1. SrCaMgP2 [Cmc2_1]: mBEEF formation energy from the elements -1.2 eV/atom
2. CaRhSb2 [P4/nmm]: DFT-r2SCAN perceptual lightness L* 82, a* value -5, CIELAB b* 14, colour coordinate C* (CIELAB) 14